Simulation summary

## Co6AlGa (P4/nmm, #129), superlattice with a 2 + 2 repeat
PBEsol results
remark: doubtful
unit-cell edge length c: 13.50 Å

## Zr3S2SeTe3 (R3, #146)
r2SCAN+D3(BJ) results
remark: doubtful: two programs disagree under rev-vdW-DF2
unit-cell edge length c: 19.21 Å

## scheelite-type BaWO4 (I41/a), +1% biaxial strain in the (100) plane
HSE06 results
unit-cell edge length c: 12.84 Å
D_calc: 6.220 g/cm3
average nearest-neighbor distance: 1.947 Å
distance from oxygen to the closest atom in its first coordination shell: 1.783 Å
first-shell O bond distance (max.): 1.785 Å
ε_zz (z normal to the (100) plane): -1.021 %
experimental value: unstrained BaWO4 (tetragonal, I41/a): a = 5.614, c = 12.715 Å, density = 6.4 g/cm³

## Mg3ZnO4 (P4/mmm, #123), -3% strain applied along the [100] axis
r2SCAN results
unit-cell edge length c: 8.515 Å
D_calc: 4.554 g/cm3
average nearest-neighbor distance: 2.082 Å
distance from oxygen to the closest atom in its first coordination shell: 2.082 Å
first-shell O bond distance (max.): 2.158 Å
average transverse strain: 0.667 %

## La2PdZnAs2O2 (P-4m2, #115), +1.6% strain applied along the [100] axis
r2SCAN results
unit-cell edge length c: 8.811 Å
D_calc: 6.941 g/cm3
average nearest-neighbor distance: 2.455 Å
distance from arsenic to the closest atom in its first coordination shell: 2.528 Å
first-shell As bond distance (max.): 2.546 Å

## Cd5ZnS3Se3 (P3m1), -0.75% biaxial strain in the (10-10) plane
r2SCAN results
unit-cell edge length c: 20.54 Å
D_calc: 5.119 g/cm3
average nearest-neighbor distance: 2.530 Å
distance from zinc to the closest atom in its first coordination shell: 2.444 Å
first-shell Zn bond distance (max.): 2.503 Å
ε_zz (z normal to the (10-10) plane): 0.851 %

## VPt2Al4 (R-3m, #166), +3% strain applied along the [1-100] axis
PBEsol results
remark: not the ground state
unit-cell edge length c: 20.39 Å
D_calc: 8.394 g/cm3
average nearest-neighbor distance: 2.543 Å
distance from platinum to the closest atom in its first coordination shell: 2.523 Å
first-shell Pt bond distance (max.): 3.038 Å
average transverse strain: -0.779 %